{"formula": "BiScS2", "sg": "C2/c, no. 15", "xc": "HSE06 with spin-orbit coupling", "narrowing of HSE06's band gap by spin-orbit coupling [eV]": 0.00}